DFT results

formula  space group  theory  calculated direct band gap with SOC [eV]
ReSTe  F-43m, #216  DFT (r2SCAN)  0.51
K2LiTaSe4  Fddd  r²SCAN+rVV10  2.38
AgBiMo2O8  I-4, #82  DFT (r2SCAN)  2.01
AsSbSe3  Pnma, #62  r²SCAN+rVV10  0.68
SrHgGeS4  Ama2  r²SCAN+rVV10  2.18
Cl5F2Hg2Rb3  I4/mmm, #139  r²SCAN+rVV10  2.33
ordered AgI0.5Br0.25Cl0.25  I-42m, #121  r²SCAN+rVV10  1.67
CsRbMgPb  P21/m  DFT (r2SCAN)  0.43
K2NbO4Tl  Fmm2, #42  DFT (r2SCAN)  3.42